First-principles data

* Ca2Co3Au (R-3m, rhombohedral), ε_biax = -2% in the (10-10) plane: PBEsol min. optical phonon freq. at Γ (imag. as negative) 111.7 cm⁻¹
* ordered GaAs0.8Sb0.2 (R3m, rhombohedral), under an applied pressure of 6 GPa: BEEF-vdW min. optical phonon freq. at Γ (imag. as negative) 35.12 cm⁻¹
* BaAg2SnS4 (I222, orthorhombic): SevenNet-0 (machine-learned potential) min. optical phonon freq. at Γ (imag. as negative) 40.14 cm⁻¹
* ordered In0.6Al0.4P0.4Sb0.6 (R3m, rhombohedral): r²SCAN min. optical phonon freq. at Γ (imag. as negative) 31.25 cm⁻¹